Compound; Symmetry; Theory; Result
Sr2U3S8; C2/m; r²SCAN+rVV10; "plasma energy 0.50 eV; rms electron group velocity at EF 1.01 ×10⁵ m/s; ρ0λ product 232 ×10⁻¹⁶ Ω m²; lowest plasma frequency ωp 0.06 eV; maximum Drude plasma frequency 0.78 eV; figure of merit ρλ along the optimal transport axis 108 ×10⁻¹⁶ Ω m²"
Sc6Ge2SbSe3; C2/m; DFT-r2SCAN; "plasma energy 3.06 eV; rms electron group velocity at EF 6.05 ×10⁵ m/s; ρ0λ product 32.8 ×10⁻¹⁶ Ω m²; lowest plasma frequency ωp 2.67 eV; maximum Drude plasma frequency 3.35 eV; figure of merit ρλ along the optimal transport axis 28.0 ×10⁻¹⁶ Ω m²"
ZrNb2W; P4/mmm; DFT-r2SCAN; "plasma energy 6.14 eV; rms electron group velocity at EF 4.36 ×10⁵ m/s; ρ0λ product 6.49 ×10⁻¹⁶ Ω m²; lowest plasma frequency ωp 5.21 eV; maximum Drude plasma frequency 6.55 eV; figure of merit ρλ along the optimal transport axis 5.55 ×10⁻¹⁶ Ω m²"
Sr4PtAg3; Pmm2; DFT-r2SCAN; "plasma energy 3.76 eV; rms electron group velocity at EF 5.77 ×10⁵ m/s; ρ0λ product 21.3 ×10⁻¹⁶ Ω m²; lowest plasma frequency ωp 2.93 eV; maximum Drude plasma frequency 4.65 eV; figure of merit ρλ along the optimal transport axis 14.5 ×10⁻¹⁶ Ω m²"
Cu2IrIn; P4/mmm; DFT-r2SCAN; "plasma energy 5.42 eV; rms electron group velocity at EF 7.58 ×10⁵ m/s; ρ0λ product 13.4 ×10⁻¹⁶ Ω m²; lowest plasma frequency ωp 3.75 eV; maximum Drude plasma frequency 6.08 eV; figure of merit ρλ along the optimal transport axis 10.8 ×10⁻¹⁶ Ω m²"
Fe2Al9; P21/c; DFT-r2SCAN; "plasma energy 2.17 eV; rms electron group velocity at EF 3.03 ×10⁵ m/s; ρ0λ product 37.2 ×10⁻¹⁶ Ω m²; lowest plasma frequency ωp 1.80 eV; maximum Drude plasma frequency 2.71 eV; figure of merit ρλ along the optimal transport axis 26.6 ×10⁻¹⁶ Ω m²"
LaCuSn3; Cmmm; DFT-r2SCAN; "plasma energy 3.09 eV; rms electron group velocity at EF 5.21 ×10⁵ m/s; ρ0λ product 30.4 ×10⁻¹⁶ Ω m²; lowest plasma frequency ωp 2.03 eV; maximum Drude plasma frequency 3.51 eV; figure of merit ρλ along the optimal transport axis 25.3 ×10⁻¹⁶ Ω m²"
Ba6RhAu2; Pnnm; DFT-r2SCAN; "plasma energy 1.78 eV; rms electron group velocity at EF 3.19 ×10⁵ m/s; ρ0λ product 54.1 ×10⁻¹⁶ Ω m²; lowest plasma frequency ωp 1.71 eV; maximum Drude plasma frequency 1.88 eV; figure of merit ρλ along the optimal transport axis 47.9 ×10⁻¹⁶ Ω m²"
LaSe2S; Cmcm; r²SCAN+rVV10; "plasma energy 6.69 eV; rms electron group velocity at EF 15.9 ×10⁵ m/s; ρ0λ product 17.5 ×10⁻¹⁶ Ω m²; lowest plasma frequency ωp 0.25 eV; maximum Drude plasma frequency 8.23 eV; figure of merit ρλ along the optimal transport axis 11.6 ×10⁻¹⁶ Ω m²"
ScHfSnC; P63mc; DFT-r2SCAN; "plasma energy 3.81 eV; rms electron group velocity at EF 6.30 ×10⁵ m/s; ρ0λ product 22.2 ×10⁻¹⁶ Ω m²; lowest plasma frequency ωp 1.19 eV; maximum Drude plasma frequency 4.59 eV; figure of merit ρλ along the optimal transport axis 15.4 ×10⁻¹⁶ Ω m²"
EuCu2; Imma; DFT-r2SCAN; "plasma energy 3.66 eV; rms electron group velocity at EF 4.37 ×10⁵ m/s; ρ0λ product 18.0 ×10⁻¹⁶ Ω m²; lowest plasma frequency ωp 3.40 eV; maximum Drude plasma frequency 4.04 eV; figure of merit ρλ along the optimal transport axis 15.1 ×10⁻¹⁶ Ω m²"
ordered Sn0.25Ge0.75; P-4m2; DFT-r2SCAN; "plasma energy 0.66 eV; rms electron group velocity at EF 4.25 ×10⁵ m/s; ρ0λ product 529 ×10⁻¹⁶ Ω m²; lowest plasma frequency ωp 0.63 eV; maximum Drude plasma frequency 0.67 eV; figure of merit ρλ along the optimal transport axis 524 ×10⁻¹⁶ Ω m²"
VCr2Si6; C222; DFT-r2SCAN; "plasma energy 1.81 eV; rms electron group velocity at EF 2.54 ×10⁵ m/s; ρ0λ product 43.9 ×10⁻¹⁶ Ω m²; lowest plasma frequency ωp 1.31 eV; maximum Drude plasma frequency 2.46 eV; figure of merit ρλ along the optimal transport axis 28.8 ×10⁻¹⁶ Ω m²"
YScB4; Immm; DFT-r2SCAN; "plasma energy 5.11 eV; rms electron group velocity at EF 6.20 ×10⁵ m/s; ρ0λ product 11.9 ×10⁻¹⁶ Ω m²; lowest plasma frequency ωp 4.80 eV; maximum Drude plasma frequency 5.29 eV; figure of merit ρλ along the optimal transport axis 11.0 ×10⁻¹⁶ Ω m²"
Y3RhIr2Sn3; P-62m; DFT-r2SCAN; "plasma energy 3.52 eV; rms electron group velocity at EF 4.54 ×10⁵ m/s; ρ0λ product 20.1 ×10⁻¹⁶ Ω m²; lowest plasma frequency ωp 2.79 eV; maximum Drude plasma frequency 4.64 eV; figure of merit ρλ along the optimal transport axis 11.6 ×10⁻¹⁶ Ω m²"
Rh2Cu2Zn3; R-3m; DFT-r2SCAN; "plasma energy 5.14 eV; rms electron group velocity at EF 5.59 ×10⁵ m/s; ρ0λ product 11.3 ×10⁻¹⁶ Ω m²; lowest plasma frequency ωp 4.29 eV; maximum Drude plasma frequency 5.51 eV; figure of merit ρλ along the optimal transport axis 10.6 ×10⁻¹⁶ Ω m²"
Mg2Ni2RhZn5; P4/mbm; DFT-r2SCAN; "plasma energy 4.39 eV; rms electron group velocity at EF 5.45 ×10⁵ m/s; ρ0λ product 14.6 ×10⁻¹⁶ Ω m²; lowest plasma frequency ωp 3.81 eV; maximum Drude plasma frequency 5.37 eV; figure of merit ρλ along the optimal transport axis 10.7 ×10⁻¹⁶ Ω m²"
Pt6CuIn; P4/mmm; DFT-r2SCAN; "plasma energy 5.65 eV; rms electron group velocity at EF 4.34 ×10⁵ m/s; ρ0λ product 7.28 ×10⁻¹⁶ Ω m²; lowest plasma frequency ωp 5.64 eV; maximum Drude plasma frequency 5.67 eV; figure of merit ρλ along the optimal transport axis 7.26 ×10⁻¹⁶ Ω m²"
Ti8InBi2; C2/m; DFT-r2SCAN; "plasma energy 1.14 eV; rms electron group velocity at EF 1.42 ×10⁵ m/s; ρ0λ product 69.0 ×10⁻¹⁶ Ω m²; lowest plasma frequency ωp 0.53 eV; maximum Drude plasma frequency 1.52 eV; figure of merit ρλ along the optimal transport axis 50.7 ×10⁻¹⁶ Ω m²"
SrMgInSn2; I-4m2; DFT-r2SCAN; "plasma energy 4.34 eV; rms electron group velocity at EF 8.19 ×10⁵ m/s; ρ0λ product 23.1 ×10⁻¹⁶ Ω m²; lowest plasma frequency ωp 3.35 eV; maximum Drude plasma frequency 5.83 eV; figure of merit ρλ along the optimal transport axis 13.9 ×10⁻¹⁶ Ω m²"
ScTiB4; Immm; DFT-r2SCAN; "plasma energy 5.01 eV; rms electron group velocity at EF 6.40 ×10⁵ m/s; ρ0λ product 12.8 ×10⁻¹⁶ Ω m²; lowest plasma frequency ωp 4.84 eV; maximum Drude plasma frequency 5.14 eV; figure of merit ρλ along the optimal transport axis 12.3 ×10⁻¹⁶ Ω m²"
YMnRu; Imma; DFT-r2SCAN; "plasma energy 3.59 eV; rms electron group velocity at EF 3.55 ×10⁵ m/s; ρ0λ product 14.8 ×10⁻¹⁶ Ω m²; lowest plasma frequency ωp 2.84 eV; maximum Drude plasma frequency 4.42 eV; figure of merit ρλ along the optimal transport axis 10.1 ×10⁻¹⁶ Ω m²"
BiSn2Te4; Fdd2; r²SCAN+rVV10; "plasma energy 1.87 eV; rms electron group velocity at EF 3.80 ×10⁵ m/s; ρ0λ product 56.2 ×10⁻¹⁶ Ω m²; lowest plasma frequency ωp 1.53 eV; maximum Drude plasma frequency 2.04 eV; figure of merit ρλ along the optimal transport axis 47.8 ×10⁻¹⁶ Ω m²"
LaY2AlO; P4/mmm; DFT-r2SCAN; "plasma energy 3.95 eV; rms electron group velocity at EF 4.79 ×10⁵ m/s; ρ0λ product 15.2 ×10⁻¹⁶ Ω m²"